DFT results

According to r²SCAN, Y₅Te (space group Cm, no. 8) has an average net Bader charge per Y atom of 0.35 e and an average net Bader charge per Te atom of -1.75 e. According to r2SCAN+rVV10, MoTaS₄ (space group Pm, no. 6) has a bulk modulus of 56 GPa. At the PBEsol level, RbInO2 (space group R-3m) shows an electron effective mass m* of 0.27 m₀. According to r²SCAN, V₃LaO₉ (space group C222₁, no. 20) has a stiffness coefficient c11 of 117 GPa, a stiffness coefficient c12 of 41.8 GPa, a stiffness coefficient c13 of 12.7 GPa, a stiffness coefficient c22 of 75.7 GPa, a stiffness coefficient c23 of 3.3 GPa and a stiffness coefficient c33 of 69.8 GPa. At the r2SCAN+rVV10 level, BeTe (space group R-3m, no. 166) shows a ΔE_hull of 109 meV/atom, a cohesive energy Ec of 3.55 eV per atom, a density of 4.82 g/cc and a ΔEf with SOC of -0.341 eV per atom. Experiment gives BeTe (F-43m) a cohesive energy of 661 kJ/mol, or 3.43 eV per atom (heats of formation). Experiment gives BeTe (zincblende, F-43m) a density of 5.09 g/cm³ (calculated (X-ray) density). At the r2SCAN+rVV10 level, C₂₂H₄₀N₁₄S₄ (space group P-1, no. 2) shows a 3p-projected electron count per S site in the occupied bands of 4.5 and a centroid of the occupied S 3p PDOS (E_VBM = 0) of -1.11 eV. According to r2SCAN + SOC, MnZn₂SrF₈ (space group I-4, no. 82) has a spin part of the magnetisation of 0.38 T. At the HSE06 level, HgPbRb₂Cl₆ (space group R-3, no. 148) shows a theoretical energy gap of 2.58 eV.